Simulation summary

compound & symmetry & theory & remark & result \\
\hline
CuGeP2 & I-42d & r²SCAN & - & net magnetic moment per formula unit 0.00 μB \\
Cs2 Fe3 O5 Rb2 & P-1, No. 2 & r²SCAN & - & magnetic moment 0.00 μB per formula unit \\
Fe5 Ni1 & P4/mmm, No. 123 & rev-vdW-DF2 & not the ground state & magnetic moment per formula unit 12.77 μB \\
Cr1 Pt4 & I4/m, No. 87 & AM05 & not the ground state & total magnetic moment 2.26 μB per formula unit \\
CaCrF4 & I4/mcm & PBE & - & net moment per formula unit 0.00 μB \\
pseudowollastonite-type BaGeO3 & C2/c & HSE06 & - & magnetic moment 0.00 μB/formula unit \\
Al1 Co5 & P-62m, No. 189 & r²SCAN & - & magnetic moment 8.25 μB per formula unit \\
Cu1 O6 Sr2 Te1 & I4/m, No. 87 & LDA & other calculations of this phase find no net moment & magnetic moment per formula unit 0.99 μB \\
ScAs & P63/mmc & r²SCAN & - & net magnetic moment 0.00 μB per formula unit \\
Ca1 H1 Mn1 P1 & P63mc, No. 186 & r²SCAN & not the ground state & magnetic moment 4.48 μB per formula unit \\
Bi2RuFeO6 & P4/mmm & PBE & another spin order may be lower & magnetic moment per formula unit 5.51 μB \\
CsGdZnTe3 & Cmcm & HSE06 & - & net moment per formula unit 7.00 μB \\
Bi1 Fe1 I1 & Pmn21, No. 31 & LAK & another spin order may be lower & net moment per formula unit 1.97 μB \\
Ta2W2O11 & R-3m & PBE & - & magnetic moment per formula unit 0.00 μB \\
Cd1 Rb2 Se4 U1 & P2/m, No. 10 & r²SCAN+rVV10 & - & net moment 0.00 μB per formula unit \\
La2 N1 O1 & R-3m, No. 166 & r²SCAN & - & magnetic moment 0.00 μB/formula unit \\
Au2 Hg1 S3 Se1 Sn1 & Cm, No. 8 & r²SCAN+rVV10 & - & magnetic moment 0.00 μB per formula unit \\
NaBiO2 & C2/c & r²SCAN & - & net magnetic moment 0.00 μB per formula unit \\
ZrIrBi & F-43m & r²SCAN+rVV10 & - & net magnetic moment 0.00 μB/formula unit \\
Fe4 Hf1 Zr1 & P-3m1, No. 164 & OFR2 & another spin order may be lower & net magnetic moment per formula unit 6.77 μB \\
Ac1 La1 Mo2 N6 & R3, No. 146 & r²SCAN & - & net moment 0.00 μB/formula unit \\
Pt6 Sn1 Ti1 & P4/mmm, No. 123 & r²SCAN & - & net magnetic moment 0.00 μB/formula unit \\
CaPtSi & I41md & PBEsol & - & net moment per formula unit 0.00 μB \\
La1 O2 Rb1 & R-3m, No. 166 & r²SCAN & - & magnetic moment 0.00 μB per formula unit \\
Ag2 Se1 & Fd-3m, No. 227 & r²SCAN & - & magnetic moment 0.00 μB per formula unit \\
Sb2 Te5 Zn2 & R-3m, No. 166 & HSEsol & - & net magnetic moment 0.00 μB/formula unit \\
C4 Cd3 Ti7 & R-3m, No. 166 & r²SCAN & - & magnetic moment per formula unit 0.00 μB \\
Al1 Cu6 Ge1 & Pmm2, No. 25 & r²SCAN & - & total spin moment 0.00 μB/formula unit \\
CoMn3N4 & I4/mmm & r²SCAN & - & magnetic moment per formula unit 0.00 μB \\
YPd & Cmcm & r²SCAN & - & total spin moment 0.00 μB per formula unit \\
Pd1 Sn2 & Pa-3, No. 205 & r²SCAN & - & net magnetic moment 0.00 μB/formula unit \\
Al2 S1 Se1 & P3m1, No. 156 & vdW-DF-cx & - & net moment 0.00 μB per formula unit \\